Calculated properties

Formula & Symmetry & Theory & Misfit strain for the best symmetry-preserving match to GaN(0001) [%] & Minimum matching area on GaN(0001) within 2% lattice mismatch [Å²] & Epitaxial strain on GaN(0001) (best simple symmetry-preserving lattice match) [%] & Misfit strain for the best simple lattice match to GaN(0001) [%] \\
\hline
Sr2Hf7O16 & R-3 & r2SCAN meta-GGA & 0.1 & 35 & 0.1 & 0.1 \\